Simulation summary

PET-OMAD-S (machine-learned potential) predicts that NaCl-type TlBr has a cell volume (8 atoms) of 281.9 Å³.
HSE06 predicts that Hf5C4S (R-3m) has a cell volume (hexagonal axes) of 405.1 Å³ and a number of atoms in the cell of 30.
r²SCAN gives CrGa4Ge (C2/m) a cell volume of 2683 Å³ and a number of atoms in the cell of 144.
LDA predicts that GeSnS3Te (P3m1) has a cell volume (6 atoms) of 129.1 Å³.
PET-OMat-S (machine-learned potential) predicts that LiScAuGa (F-43m) has a cell volume (16 atoms) of 266.0 Å³.
PBEsol gives Al3NPAs (P3m1) a cell volume of 105.4 Å³ and a number of atoms in the cell of 6.
HSEsol predicts that Tl2SeBr4 (I4/mmm) has a cell volume of 475.4 Å³ and a number of formula units Z of 2.
r²SCAN gives Ca2Pd6Sn (P-3m1) a cell volume of 170.5 Å³ and a number of formula units Z of 1.
PET-OMAD-S (machine-learned potential) predicts that ZrTi2RuN4 (R3m) has a cell volume (hexagonal axes) of 238.1 Å³ and a number of formula units Z of 3.
r²SCAN predicts that CsCeNb2O7 (P4/mmm) has a cell volume of 171.8 Å³ and a number of atoms in the cell of 11.
r²SCAN predicts that TiNb2Si3Ge3 (C2) has a cell volume (18 atoms) of 273.4 Å³ and a volume per atom of 15.19 Å³.
HSE06 predicts that Ba2GeTe4 (P21/m) has a cell volume (Z = 2) of 542.6 Å³ and a volume per atom of 38.75 Å³.
rVV10 gives IrCo3Te8 (C2/m) a cell volume of 584.4 Å³, a number of formula units Z of 2 and a volume per atom of 24.35 Å³.
HSE06 predicts that HgZn3Se3Te (Imm2) has a cell volume (32 atoms) of 833.3 Å³.
r²SCAN+rVV10 gives vacancy-ordered double perovskite Cs2TeI6 a cell volume (Z = 4) of 1595 Å³.
PBE predicts that Sr2Ti2Ir4Ga (C2/m) has a cell volume of 388.6 Å³ and a number of atoms in the cell of 18.
r²SCAN gives Mg2Cd3ZnS6 (P-4m2) a cell volume of 281.0 Å³ and a number of atoms in the cell of 12.
Stillinger-Weber (force field) gives Cd3Hg3Se5Te (P3m1) a cell volume of 345.5 Å³, a number of formula units Z of 1 and a volume per atom of 28.79 Å³.
rev-vdW-DF2 gives trigonal Se a cell volume of 75.68 Å³ and a number of atoms in the cell of 3.
PBE gives Nb2Al5Ga (C222) a cell volume of 255.2 Å³ and a number of formula units Z of 2.
LDA gives CrNbC2 (Pmm2) a cell volume of 38.45 Å³ and a number of atoms in the cell of 4.
r²SCAN0 gives Sc5Ga3N8 (Pmmm) a cell volume of 169.2 Å³, a number of atoms in the cell of 16 and a volume per atom of 10.57 Å³.
PET-OMAD-S (machine-learned potential) gives Ag2O3 (Fdd2) a cell volume (40 atoms) of 492.0 Å³.
HSE06 gives Ga2TeS2 (I41md) a cell volume (Z = 4) of 527.8 Å³.